Computed values

1. ZnMn(SeO4)2 in I-4m2: r2SCAN+U average spin moment per Mn atom including induced moments 5 μB
2. TlMnAlF6 in Imma: r2SCAN+U average spin moment per Mn atom including induced moments 5 μB
3. Ag2PdF8 in P21/c: r²SCAN average spin moment per Ag atom including induced moments 1 μB
4. Na3Eu3AlP4 in P63mc: r2SCAN+U average spin moment per Eu atom including induced moments 6.98 μB
5. ZnGe2VO6 in P21/c: r²SCAN average spin moment per V atom including induced moments 2.91 μB
6. LiFePO4 in Cmcm: r2SCAN+U average spin moment per Fe atom including induced moments 4 μB